Simulation summary

compound; space group; functional; Eg (r2SCAN, no SOC) [eV]
BaLu6Ge7O24; P21/m; r2SCAN; 4.33